Simulation summary

r2SCAN+rVV10 predicts that FeCoCs2S4 [Fddd] (at a temperature of 300 K) (remark: These force constants put the top of the spectrum at 387 cm⁻¹, where frozen waves give 444, so the fit is doubtful) has a frequency below which phonons contribute 50% of κL in 100 nm grains of 46 cm⁻¹ and a frequency below which phonons contribute 90% of κL in 100 nm grains of 171 cm⁻¹.

r²SCAN predicts that RbGa3 [I-4m2] (at 600 K) has a frequency below which phonons contribute 50% of κL in 100 nm grains of 40 cm⁻¹ and a frequency below which phonons contribute 90% of κL in 100 nm grains of 89 cm⁻¹.

r²SCAN gives PdP3O9 [P-1] (at 600 K) a frequency below which phonons contribute 50% of κL in 100 nm grains of 70 cm⁻¹ and a frequency below which phonons contribute 90% of κL in 100 nm grains of 451 cm⁻¹.

r2SCAN+rVV10 gives In2ZnTeS3 [P2/m] (at a temperature of 600 K) a frequency below which phonons contribute 50% of κL in 100 nm grains of 40 cm⁻¹ and a frequency below which phonons contribute 90% of κL in 100 nm grains of 88 cm⁻¹.

r²SCAN gives HfSr4O6 [R-3c] (at a temperature of 600 K) a frequency below which phonons contribute 50% of κL in 100 nm grains of 62 cm⁻¹ and a frequency below which phonons contribute 90% of κL in 100 nm grains of 253 cm⁻¹.

r2SCAN+rVV10 gives RhSbSe4 [C2/m] (at 300 K) a frequency below which phonons contribute 50% of κL in 100 nm grains of 72 cm⁻¹ and a frequency below which phonons contribute 90% of κL in 100 nm grains of 125 cm⁻¹.

r2SCAN+U predicts that CoBa3Sb2O9 [P-3m1] (at a temperature of 300 K) has a frequency below which phonons contribute 50% of κL in 100 nm grains of 80 cm⁻¹ and a frequency below which phonons contribute 90% of κL in 100 nm grains of 293 cm⁻¹.

r2SCAN+U predicts that FeCu2F6 [P21/c] (at a temperature of 300 K) has a frequency below which phonons contribute 50% of κL in 100 nm grains of 65 cm⁻¹ and a frequency below which phonons contribute 90% of κL in 100 nm grains of 176 cm⁻¹.